{"compound": "Pb3ZnSe4", "space_group": "P-43m", "method": "GFN1-xTB (tight binding)", "unit-cell volume (8 atoms) [Å³]": 269.6}
{"compound": "PbSi9", "space_group": "I-4", "method": "GFN1-xTB (tight binding)", "unit cell volume [Å³]": 469.9, "number of formula units Z": 2}
{"compound": "Ba2Au", "space_group": "R-3m", "method": "DFT-r2SCAN", "unit cell volume (hexagonal axes) [Å³]": 452.2, "number of atoms in the cell": 9, "volume per atom [Å³]": 50.25}
{"compound": "NaN3", "space_group": "C2/m", "method": "DFT-r2SCAN", "unit cell volume [Å³]": 110.3, "number of formula units Z": 2}
{"compound": "BrLaSe", "space_group": "Pnma, No. 62", "method": "DFT-PBE", "unit cell volume (Z = 4) [Å³]": 337.6}
{"compound": "ReTi₂", "space_group": "P3̄m1, No. 164", "method": "DFT-r2SCAN", "unit cell volume (Z = 1) [Å³]": 46.95}
{"compound": "CuPt-ordered GaInSb₂", "method": "PBE+D3(BJ)", "unit cell volume (hexagonal axes, 12 atoms) [Å³]": 389.2}
{"compound": "GeN₄Si₂", "space_group": "P2₁/m, No. 11", "method": "PET-MAD-S 1.6 (machine-learned potential)", "unit cell volume [Å³]": 153.9, "number of atoms in the cell": 14}
{"compound": "Ba₂Bi₂In₂P", "space_group": "C2/m, No. 12", "method": "DFT-r2SCAN", "volume of the unit cell [Å³]": 468.1, "number of atoms in the cell": 14, "volume per atom [Å³]": 33.43}
{"compound": "CaO₄Sr₃", "space_group": "Cmmm, No. 65", "method": "DFT-r2SCAN", "cell volume V [Å³]": 261.3, "number of atoms in the cell": 16}
{"compound": "S₂Se₃TeZn₆", "space_group": "P3m1, No. 156", "method": "r²SCAN+rVV10", "unit cell volume [Å³]": 267.5, "number of formula units Z": 1}
{"compound": "Ag₄Ge₃Sr", "space_group": "P4/mmm, No. 123", "method": "optB88-vdW", "cell volume V [Å³]": 173.4, "number of formula units Z": 1}